Crystal, Symmetry, System, Method, Remark, Result
Ba2Pt6GaAs, R-3m, -, r2SCAN, -, reflectivity (450 nm) 50 %; reflectivity (550 nm) 48 %; reflectivity (633 nm) 49 %; reflectivity (650 nm) 49 %
monoclinic As3 S2, C2/m, -, rev-vdW-DF2, -, N(E) within ~0.4 eV of EF 0.390 states/eV per atom
interface of InAs0.625Sb0.375 with In0.625Al0.375As0.3125Sb0.6875 on a (001) GaSb substrate, -, -, HSE06+SOC, a layer has next to no gap, band offset CBM(In0.625Al0.375As0.3125Sb0.6875) − CBM(InAs0.625Sb0.375) 0.667 eV; band offset VBM(InAs0.625Sb0.375) − VBM(In0.625Al0.375As0.3125Sb0.6875) 0.005 eV; computed band gap Eg of InAs0.625Sb0.375 0.022 eV; computed band gap Eg of In0.625Al0.375As0.3125Sb0.6875 0.694 eV
orthorhombic bismuth thiophosphate (BiPS4), Ibca, S self-interstitial, HSE06, -, (2+/0) charge transition level above the VBM 1.27 eV; (2+/0) charge transition level below the CBM 1.02 eV; (0/2-) charge transition level above the VBM 2.21 eV; (0/2-) charge transition level below the CBM 0.08 eV
monoclinic zirconium oxide, -, O vacancy defect neighboring a F-on-O substitution, HSE06, -, binding energy Eb for F_{O}^+ + Vac_{O}^2+ → (F_{O}-Vac_{O})^3+ (> 0 is attractive) -0.30 eV; binding energy Eb for F_{O}^+ + Vac_{O}^+ → (F_{O}-Vac_{O})^2+ (> 0 is attractive) -0.20 eV; binding energy Eb for F_{O}^+ + Vac_{O}^0 → (F_{O}-Vac_{O})^+ (> 0 is attractive) 0.02 eV; binding energy Eb for F_{O}^+ + Vac_{O}^- → (F_{O}-Vac_{O})^0 (> 0 is attractive) 0.30 eV; binding energy Eb for F_{O}^0 + Vac_{O}^- → (F_{O}-Vac_{O})^- (> 0 is attractive) 0.32 eV
monoclinic Cs3 Te3 Ti1, C2/m, -, r²SCAN+rVV10, -, splitting between the top valence band and the next same-spin band 1.20 eV
orthorhombic N1 Si1 Zr3, Cmcm, -, HISS, -, cell volume per atom 16.3 Å^3/atom
orthorhombic Li1 Sb1 Sr1, Pnma, -, r²SCAN+rVV10, -, mean net atomic charge of Li from Bader analysis 0.86 e; mean net atomic charge of Sr from Bader analysis 1.38 e; mean net atomic charge of Sb from Bader analysis -2.24 e
cubic Rh2 Se4 Zn1, Fd-3m, -, r²SCAN+SOC, "The undoped crystal's own electrons and holes change the coefficient by 10 μV/K or more up to 10¹⁹ per cm³ at 600 K and up to 10²⁰ at 900 K, and the second set's often at heavier doping and lower temperature too. Those values, of which some even have their sign reversed, hang on the gap, and on giving electrons and holes the same relaxation time. r2SCAN usually makes a gap too narrow. HSE06 gives these bands a gap of 1.17 eV", undoped conductivity σ divided by scattering time τ at 300 K 9.8e-05 ×10¹⁸ per Ω m s; undoped conductivity σ divided by scattering time τ at 600 K 0.081 ×10¹⁸ per Ω m s; undoped conductivity σ divided by scattering time τ at 900 K 0.87 ×10¹⁸ per Ω m s
SiAs4Se8, P-4, (001) surface, r²SCAN+rVV10, -, surface formation energy 0.14 J/m^2
cubic Ga1 Ir1 Rh1 Zn1, F-43m, -, r²SCAN-L, -, cell volume per atom 13.8 Å^3/atom
orthorhombic lanthanum lutetium oxide (LaLuO3), Pnma, -, r2SCAN, without LO-TO splitting, top zone-centre optical mode 633 cm^-1
monoclinic As2 Co1 O7 Sr1, P2_1/c, temperature: 300 K, r²SCAN+U, -, cubic anharmonicity of the forces at classical thermal amplitudes as a percentage of the harmonic term 16; percent of heat-carrying phonon scattering due to four-phonon processes 7; wave-like tunneling share of κL in percent 16
RhFeBi2O8, Cmmm, -, LDA, -, net magnetic moment μ 0.34 μ_B/atom
orthorhombic N3 W1 Y1, Ama2, -, r2SCAN, -, Fröhlich coupling constant α for electrons 1.61; electron polaron binding energy 102 meV; effective mass of the electron polaron 1.2 m_0; hole Fröhlich coupling constant 1.88; polaron binding energy for holes 118 meV
tetragonal Ac1 O7 Rb2 Ta2, I4/mmm, -, r2SCAN, -, average Bader volume per Rb atom 24.6 Å³; average Bader volume per Ac atom 19.8 Å³; average Bader volume per Ta atom 9.7 Å³; average Bader volume per O atom 13.8 Å³
triclinic C10H5Cl2NO2, P-1, -, mBJ, doubtful, hole effective mass (harmonic mean over directions) 7.394 m_0
BaPdAl2, Cmcm, -, r2SCAN, -, shear modulus of elasticity 28.7 GPa; tensile modulus 73.4 GPa; Poisson ratio (ν) 0.28; mass density 5.01 g cm⁻³; bulk modulus (K) 53.1 GPa; AU 0.90
orthorhombic Br1 H4 I1 Na2 O2, Pmm2, -, DD-PBE0, -, computed E_gap 6.45 eV
orthorhombic P4 Sc3 Ti1, Cmmm, -, r2SCAN, -, free-carrier plasma energy without interband screening 3.91 eV; minimum Drude plasma frequency over polarization directions 3.75 eV; lowest-energy plasmon 18.19 eV; absorptance averaged over the solar spectrum in the opaque limit 56 %; daylight transmission at 10 nm thickness 30 %; bandwidth of hyperbolic dispersion 0.00 eV
C11H12N2O2, P-1, -, r²SCAN+rVV10, -, enthalpy of formation -0.11 eV atom⁻¹
"non-crystalline Si0.441N0.559:H (32 at.% H, ρ = 2.522 g/cm³)", -, -, r²SCAN+rVV10, a learned potential made the glass, "cv (harmonic, 500 K) 1.19 kJ/(kg K); cv (harmonic, 600 K) 1.29 kJ/(kg K)"
orthorhombic Ir2 Mg2 Rh1 Y3 Zn1, Amm2, -, r2SCAN, -, Vzz at the Zn nucleus 2.16 ×10²¹ V/m²; zinc electric field gradient (EFG) asymmetry parameter 0.88; abs(CQ) for Zn 6.38 MHz; frequency of the uppermost Zn NQR line 1.72 MHz
Dy3FeGaS7, P63, -, r2SCAN, -, per-axis rms displacement of Dy atoms from equilibrium at 298 K 0.093 angstrom; per-axis rms displacement of Fe atoms from equilibrium at 298 K 0.107 angstrom; per-axis rms displacement of Ga atoms from equilibrium at 298 K 0.088 angstrom; per-axis rms displacement of S atoms from equilibrium at 298 K 0.090 angstrom